DFT results

r2SCAN meta-GGA predicts that crystalline Mo3Ti on amorphous ZrO2 with 7 O/nm² between them (remark: a learned potential made the glass; this method failed its lab check) has an effective work function of 4.157 eV.